YBiSe3 [P21/m], interstitial H, in the growth that favours it most
functional: r2SCAN+rVV10 with HSE06 band edges
formation energy for EF in the middle of the band gap: 1.45 eV

cubic LiMgHgBi [F-43m]
functional: HSE06 hybrid DFT
formation energy per atom: -0.36 eV/atom

Co2SnP [Pmmn]
functional: r2SCAN meta-GGA
avg. Bader vol. (Co): 11.3 Å³
avg. Bader vol. (Sn): 18.7 Å³
avg. Bader vol. (P): 13.8 Å³

tetragonal La2PdPt3Si4 [P-4m2]
functional: r2SCAN meta-GGA
number of electrons in occupied 5d states per La atom: 2.3
centroid of the occupied La 5d PDOS (EF = 0): -2.91 eV
number of electrons in occupied 4f states per La atom: 0.2
centroid of the occupied La 4f PDOS (EF = 0): -2.34 eV
number of electrons in occupied 4d states per Pd atom: 9.2
centroid of the occupied Pd 4d PDOS (EF = 0): -3.76 eV